DFT results

Crystal & Space group & Theory & Wavelength of the reflectance dip [nm] & Reflectance R(λ_dip) [%] \\
\hline
LaYAg2 & P4/mmm & r²SCAN & 510 & 38 \\
SrSc4Au5 & No. 123 & r²SCAN & 500 & 31 \\